Pb4HgS3Se2 in I4/mmm
functional: PET-OMat-S (machine-learned potential)
unit cell volume: 554.3 Å³
number of atoms in the cell: 20